DFT-r2SCAN predicts that Fe₃GeN (Cmcm) has a unit cell volume (20 atoms) of 225.0 Å³. DFT-r2SCAN predicts that LiCuAsO4 (Imma) has a unit cell volume of 278.0 Å³ and a number of formula units Z of 4. r2SCAN+rVV10 predicts that the rubidium gallium sulfide RbGa₃S₅ (P2₁/c) has a cell volume V of 901.1 Å³, a number of atoms in the cell of 36 and a volume per atom of 25.03 Å³. HSE06+D3(BJ) gives C10H6As4O4 (Fmmm) a unit cell volume (96 atoms) of 1393 Å³. DFT-HSE06 predicts that the Hf-Nb-Mo compound HfNb₂Mo₅ (I4/mmm) has a volume of the unit cell (16 atoms) of 263.3 Å³. DFT-r2SCAN gives ordered Si₀.₅Ge₀.₅ (Imm2) a unit cell volume of 180.4 Å³ and a number of atoms in the cell of 8. r2SCAN+U predicts that the nickel manganese oxide Ni₁₅MnO₁₆ (P1̄) has a unit-cell volume of 592.0 Å³ and a number of formula units Z of 2. r2SCAN+U+rVV10 predicts that the cesium cobalt chloride CsCoCl₄ (P4/mmm) has a cell volume of 168.6 Å³ and a number of atoms in the cell of 6.